Calculated properties

formula	symmetry	theory	result
BeWN2	R3m	DFT-r2SCAN	mass density 10.34 g/cm³; ΔE vs. competing phases -91 meV/atom; E_coh per atom 6.25 eV atom⁻¹
Ba2CrO3	Immm	DFT-r2SCAN	mass density 5.99 g/cm³; ΔE vs. competing phases 6 meV/atom; E_coh per atom 5.24 eV atom⁻¹
KNbWO6	P3	DFT-r2SCAN	mass density 4.84 g/cm³; ΔE vs. competing phases 39 meV/atom; E_coh per atom 6.15 eV atom⁻¹
CaCu5-type GdFe5	P6/mmm	DFT-r2SCAN	mass density 7.98 g/cm³; E_coh per atom 4.55 eV atom⁻¹; DOS at the Fermi level 0.72 per eV per atom
ThIrZn	P-62m	DFT-r2SCAN	mass density 13.26 g/cm³; E_coh per atom 5.64 eV atom⁻¹; DOS at the Fermi level 0.65 per eV per atom
CsCuSe4	P21	DFT-r2SCAN	mass density 4.53 g/cm³; ΔE vs. competing phases 10 meV/atom; E_coh per atom 2.95 eV atom⁻¹
μ-Ta6Co7	-	DFT-PBE	mass density 13.95 g/cm³; ΔE vs. competing phases 3 meV/atom; E_coh per atom 6.71 eV atom⁻¹; DOS at the Fermi level 1.05 per eV per atom
Mo2IrCu	P4mm	DFT-r2SCAN	mass density 12.92 g/cm³; mean nearest-neighbour (NN) spacing 2.632 angstrom; lattice constant a 3.195 angstrom; length of lattice vector c 5.636 angstrom; mean Ir-site bond distance (CN = 14) 2.838 angstrom